Computed values

| compound | symmetry | case | method | remark | result | experimental value |
|---|---|---|---|---|---|---|
| Ta2ZrMg2O9 | R-3c, no. 167 | (10-17)-oriented surface | r2SCAN meta-GGA | - | surface energy 1.29 J/m2 | - |
| stannite Cu2ZnGeS4 | I-42m | - | r²SCAN shifted to the HSE06 gap | - | theoretical onset above band gap 0.04 eV; onset of direct absorption at 10 per μm 2.53 eV; direct absorption at 589 nm 4.3 per μm; efficiency of an ideal solar cell 0.5 μm thick by direct absorption 27.7 % | - |
| C26H34N2O4S4 | P-1, no. 2 | - | r²SCAN+rVV10 | - | volume 9.1 Å³/atom | - |
| Co4Hf3Ge2Si2 | Immm, no. 71 | - | r2SCAN meta-GGA | - | quadrupole coupling size (Ge) 35.3 MHz; highest NQR line (Ge) 5.85 MHz; field gradient Vzz (Si) -2.28 ×10²¹ V/m²; field gradient's asymmetry (Si) 0.14 | - |
| tetragonal TaO2(100) deposited on orthorhombic GeSe(100) | - | - | r²SCAN+rVV10 | this method failed a lab check: work of separation | work of separation 0.392 J/m² | - |
| Mg3Zn3S4Te2 | P3m1 | neutral Te vacancy (next to 4 Mg), 36-atom cell, from the pure elements | DFT (PBEsol) | - | formation energy 1.99 eV | - |
| tetragonal CuAl2(110) deposited on orthorhombic BaCu2Se2(001) | - | - | r²SCAN+rVV10 | - | shortest distance across 2.37 Å; interface dipole -0.60 eV | - |
| C6H11O5N | P1, no. 1 | - | r²SCAN+rVV10 | - | elastic constant (C11) 55.4 GPa; elastic constant (C12) 21.1 GPa; elastic constant (C13) 12.5 GPa; elastic constant (C22) 48.5 GPa; elastic constant (C23) 12.0 GPa; elastic constant (C33) 31.4 GPa | - |
| IrLiF5 | C2/c, no. 15 | - | r2SCAN meta-GGA | - | formation energy -2.10 eV/atom | - |
| In2PtCa | Cmcm, no. 63 | - | PBEsol + SOC | - | electron phonon coupling lambda 0.29; three lowest branches share of lambda 27 %; superconducting temperature 0.00 K; superconducting temperature anisotropic 0.00 K; Sommerfeld coefficient with phonon enhancement 5.1 mJ/(K² mol of formula units); states of both spins at Fermi level 0.42 per eV per atom | - |
| IrPdAg2F8 | P-1, no. 2 | - | r2SCAN meta-GGA | - | bulk over shear modulus 4.22; longitudinal sound speed 2.70 km/s; transverse sound speed 1.15 km/s; mean sound speed 1.30 km/s; Debye temperature 158 K; minimum lattice thermal conductivity 0.46 W/(m K) | - |
| NbHf2S3Te3 | P3m1, no. 156 | -3% biaxial strain in the (0001) plane, other dimensions held | HSE06+D3(BJ) | - | density of states within about 0.2 eV of the Fermi level 0.347 states/eV per atom | - |
| HgMg2Te3 | P3m1, no. 156 | neutral mercury vacancy (VHg) | r²SCAN+rVV10 | - | change of the net moment by a vacancy 0.00 μB | - |
| GaAg3Ca4 | P4/mmm, no. 123 | - | r2SCAN meta-GGA | metallic, and in good metals electrons carry most of the heat | bulk over shear modulus 2.03; longitudinal sound speed 3.83 km/s; transverse sound speed 2.09 km/s; mean sound speed 2.33 km/s; Debye temperature 238 K; minimum lattice thermal conductivity 0.52 W/(m K) | - |
| delafossite YCuO2 | R-3m | - | AM05+U | - | theoretical band gap 3.22 eV | YCuO2 (phase not stated): optical gap 3.5 eV |
| Mo2AlB2 | P4/mbm | - | r2SCAN meta-GGA | - | states at the Fermi level 0.45 per eV per atom | - |
| ZnIr3Y3 | Cmcm, no. 63 | - | r2SCAN meta-GGA | - | interband ε2 (3 eV) 13; interband ε2 (5 eV) 7.7 | - |
| ferrielectric copper indium phosphorus sulfide | - | n-type carriers | r²SCAN + SOC | - | Seebeck coefficient at 900 K (doping 1e+18 per cm³) -539 μV/K; Seebeck coefficient at 900 K (doping 1e+19 per cm³) -344 μV/K; Seebeck coefficient at 900 K (doping 1e+20 per cm³) -171 μV/K; Seebeck coefficient at 900 K (doping 1e+21 per cm³) -73 μV/K | - |
| AlNi3Y4 | Pmm2, no. 25 | - | r2SCAN meta-GGA | - | mean Bader charge (Y) 1.47 e; mean Bader charge (Ni) -1.68 e; mean Bader charge (Al) -0.83 e | - |
| SnPdAu2 | F-43m, no. 216 | - | r2SCAN meta-GGA | - | permittivity at 633 nm (ε1) -1.1; permittivity at 633 nm (ε2) 14 | - |
| GaRuThH2 | P63/mmc, no. 194 | (11-24)-oriented surface | r2SCAN meta-GGA | - | work function 3.79 eV | - |
| Li3PtRh3O8 | R-3m | - | r²SCAN shifted to the HSE06 gap | - | refractive index at long wavelengths 2.39; electronic permittivity 5.71; refractive index at 589 nm 2.50; birefringence at long wavelengths 0.341; birefringence at 589 nm 0.391; Abbe number 16 | - |
| WMnO3F2 | Cmcm, no. 63 | - | HSE06 hybrid DFT | - | electronic permittivity 3.32; refractive index 1.82; birefringence 0.186; reflectance below the gap 0.085; electronic polarisability 9.69 Å³ per formula unit | - |
| Zn2BaP2 | I4/mmm, no. 139 | - | r²SCAN shifted to the HSE06 gap | - | refractive index at 589 nm (across c) 3.40; refractive index at 589 nm (along c) 3.65 | - |
| PdPt5Ga2 | Pbam | - | r2SCAN meta-GGA | - | resistivity times mean free path along worst axis 12.9 ×10⁻¹⁶ Ω m² | - |
| marcasite-type cobalt ditelluride | - | - | r2SCAN meta-GGA | - | net magnetic moment 0.33 μB/atom | - |
| BaMg3La2 | P4/mmm | -4.5% uniaxial strain along [110] | r2SCAN meta-GGA | - | volume 33.8 Å³/atom | - |
| Fr3PuF7 | Cm | - | r²SCAN+U | - | site moments (Pu) 3.52 μB | - |
| Ta7BiO19 | P-6c2, no. 188 | - | r2SCAN meta-GGA | - | energy above hull 0.0 meV/atom; cohesive energy 7.10 eV/atom; density 8.78 g/cm³; formation energy with spin-orbit coupling -2.928 eV/atom | - |
| SnSc4Sb2Se | I-42m, no. 121 | - | HSE12s | - | theoretical band gap 1.02 eV | - |
| Ra(H2PO2)2 | Ccce | - | r²SCAN+rVV10 shifted to the HSE06 gap | - | onset of direct absorption at 1 per μm 7.12 eV; theoretical onset above band gap 0.90 eV; onset of direct absorption at 10 per μm 7.43 eV; direct absorption at 589 nm 0.00 per μm; efficiency of an ideal solar cell 0.5 μm thick by direct absorption 0.0 % | - |
| rock-salt gallium mononitride | - | - | r²SCAN shifted to the HSE06 gap | - | refractive index at long wavelengths 2.56; electronic permittivity 6.57; refractive index at 589 nm 2.64; onset of direct absorption at 1 per μm 4.16 eV; theoretical onset above band gap 2.26 eV; onset of direct absorption at 10 per μm 5.07 eV | GaN (wurtzite, P63mc): refractive index 2.3 (at 1550 nm), electronic permittivity 5.4 |